At the LDA level, monoclinic PtFe₅ [C2/m] (FM ordering) shows a density of states within about 0.2 eV of the Fermi level of 0.954 states/eV per atom, a spin polarisation near the Fermi level of -21.52 % and a largest spin moment on one atom of 2.625 μB.
According to r²SCAN, from the optical spectrum, Hf6Sn2O [P4/mnc] has a plasma energy of the free electrons of 2.42 eV.
According to PBEsol, Y2Co3RuSi2Ge2 [Pmm2] (1 + 1 superlattice) has an energy of formation of -0.78 eV per atom.
According to DD-PBE0, monoclinic BSCl [P2₁/m] has a computed band gap of 4.43 eV.
According to r²SCAN+rVV10, monolayer ZrSe₂ on a ZrTe₂ electrode has a unrelaxed work of separation of 0.247 J/m², a spacing of 3.486 Å, a work function of the contact of 5.011 eV and a change of vacuum level on adding the sheet of 0.213 eV.
At the GFN1-xTB (tight binding) level, tetragonal Ge₃Si [P-4m2] (under an applied pressure of 2 GPa) shows a volume of 23.1 Å³ per atom.
According to r2SCAN, monoclinic WMo₅ [C2/m] has a states at the Fermi level per eV per atom of its element (W 5d) of 0.39 and a states at the Fermi level per eV per atom of its element (Mo 4d) of 0.48.
According to PBEsol, hexagonal copper(III) fluoride [P6₃22] (-1% isotropic strain within the (10-10) plane) has a volume of 10.6 Å³ per atom.
According to rev-vdW-DF2, triclinic AlSeF [P-1] has a bulk modulus of 26 GPa.
At the HSE06 level, monoclinic MnCoPd₂Ni₂ [P2/m] (uniaxial strain ∥ [010]: -0.75%) (remark: doubtful) shows an energy relative to the unstrained cell of 0.396 meV/atom and a uniaxial stress, positive in tension of -1.175 GPa.
According to r²SCAN+U, scaled to measurement, tetragonal CuZn₂AlS₄ [I-42m] has an energy of Mn²⁺'s emission from r2SCAN+U of 2.10 eV.
At the r²SCAN shifted to the HSE06 gap level, rhombohedral cesium metaborate [R-3c] shows a refractive index at 589 nm (across c) of 1.62 and a refractive index at 589 nm (along c) of 1.56.